Simulation summary

vdW-DF2 gives Ba2C (P4/nmm) a conventional cell volume of 299.2 Å³ and a number of formula units Z of 2. r²SCAN+rVV10 gives CsRb$_{2}$VSe$_{3}$S (Pnma) a cell volume of 1063 Å³ and a number of formula units Z of 4.